[r2SCAN with HSE06 band edges] ScIn(BO3)2 [R-3], substitutional magnesium on the scandium site (remark: further charges may be stable): PL band width W(300 K) for electron capture by the 0 state = 0.79 eV
[GGA-PBEsol] keithconnite (Pd20Te7): ħω_ph at 50% of cumulative ρ(77 K) = 6.9 meV
[r2SCAN+U] PbFe3(P2O7)2 [P2_1/c]: bulk modulus divided by modulus of rigidity = 2.07, longitudinal wave speed cL = 5.92 km/s, shear sound velocity = 3.20 km/s, average speed of sound = 3.58 km/s, ΘD = 466 K, minimal lattice thermal conductivity (k_min) = 1.3 W/mK
[r²SCAN] SiO2 [I-4]: CBM effective mass = 0.58 m0; vs experiment: SiO2 (amorphous): electron mass 0.5 m_e (film, tunnelling effective mass, thermally grown thin oxide, Fowler-Nordheim tunnelling)
[r2SCAN with HSE06's shift] amorphous Ge0.09As0.31Te0.6 (remark: a learned potential made the glass): n at 1550 nm = 4.338
[r²SCAN] Sc4HfZn5 [P4/mmm]: incompressibility = 90 GPa
[r²SCAN] Pd7GeSb2 [I4/mmm]: unscreened Drude plasma energy = 3.88 eV, lowest bare plasma energy over all polarisations = 3.77 eV, LSPR quality factor −ε′/ε″ (λ = 633 nm) = 0.35, solar absorptance of an opaque sample = 36 %, daylight transmittance of a 10 nm film = 25 %, width of the photon-energy range with hyperbolic dispersion = 0.00 eV
[HSE06+SOC] rutile PtO2 [P4_2/mnm], holes: thermoelectric power at 900 K and a carrier density of 1e+18 cm⁻³ = 6 uV/K, thermoelectric power at 900 K and a carrier density of 1e+19 cm⁻³ = 479 uV/K, thermoelectric power at 900 K and a carrier density of 1e+20 cm⁻³ = 314 uV/K, thermoelectric power at 900 K and a carrier density of 1e+21 cm⁻³ = 170 uV/K